Task: estimate the PBEsol result for tetragonal Co4Ni3Pt8 in I4/mmm (remark: the magnetic order is undecided).
Answer: magnetic moment per formula unit 12.26 μB

Task: estimate the r2SCAN+rVV10 result for rhombohedral SmYN2 in R-3m (remark: 4f moments left out).
Answer: total spin moment 0.00 μB/formula unit